Computed values

Task: estimate the r2SCAN meta-GGA result for La2Pt4AgAs3 in No. 115.
Answer: CIELAB lightness 73, CIE a* 0.00, b* value -1 and C* 1

Q: What does rVV10 give for Al2TeS4 in No. 12 (remark: without LO-TO splitting)?
A: The highest-frequency Γ mode without LO–TO splitting is 513 1/cm.